Calculated properties

Task: estimate the MACE-MPA-0+D3(BJ) (machine-learned potential) result for scheelite LuNbO4 (I41/a).
Answer: unit cell volume 286.6 Å³ and number of formula units Z 4

Task: estimate the r2SCAN+rVV10 result for Na2Pb3ThS6 (C2/m).
Answer: unit cell volume 603.1 Å³ and number of formula units Z 2

Task: estimate the HSE06 result for MgCdZnSe2S (P1).
Answer: unit cell volume (Z = 2) 298.4 Å³ and volume per atom 24.87 Å³

Q: What does MACE-MPA-0 (machine-learned potential) give for Fe2NiW (P4/mmm)?
A: The unit cell volume is 47.22 Å³ and the number of formula units Z is 1.

Q: What does HSE06 give for CaMg7O8 (P3m1)?
A: The unit cell volume (16 atoms) is 198.9 Å³.

Q: What does r²SCAN give for NiAl2GeO6 (R3)?
A: The unit cell volume (hexagonal axes, Z = 3) is 269.4 Å³ and the volume per atom is 8.980 Å³.

Q: What does r²SCAN give for CoVO3 (C2/m)?
A: The unit cell volume is 201.0 Å³ and the number of formula units Z is 4.

Task: estimate the r²SCAN result for ZrTi2S6 (P-31m).
Answer: unit cell volume 193.5 Å³ and number of atoms in the cell 9